Calculated properties

LaIr6Sn4 in P-6m2, 119Sn Mössbauer spectrum by r2SCAN meta-GGA → mean IS (vs. CaSnO3 or SnO2) 1.37 mm/s
AgSn3Te4 in I4/mmm, #139, 119Sn Mössbauer spectrum by r2SCAN+rVV10 → mean IS (vs. CaSnO3 or SnO2) 3.19 mm/s
Ba3Ga2Sn4 in C2/m, #12, 119Sn Mössbauer spectrum by r2SCAN meta-GGA → mean IS (vs. CaSnO3 or SnO2) 2.04 mm/s
YRh2Sn4 in Pnma, #62, 119Sn Mössbauer spectrum by r2SCAN meta-GGA → mean IS (vs. CaSnO3 or SnO2) 1.81 mm/s
LaMg6Sn6 in Immm, 119Sn Mössbauer spectrum by r2SCAN meta-GGA → mean IS (vs. CaSnO3 or SnO2) 2.22 mm/s
Sr2Zn3GaSn4 in P-4m2, 119Sn Mössbauer spectrum by r2SCAN meta-GGA → mean IS (vs. CaSnO3 or SnO2) 2.04 mm/s
Sr3Ca4Sn3N2 in Cmmm, #65, 119Sn Mössbauer spectrum by r2SCAN meta-GGA → mean IS (vs. CaSnO3 or SnO2) 1.97 mm/s
HfTiPd2Sn2 in Pm, #6, 119Sn Mössbauer spectrum by r2SCAN meta-GGA → mean IS (vs. CaSnO3 or SnO2) 1.52 mm/s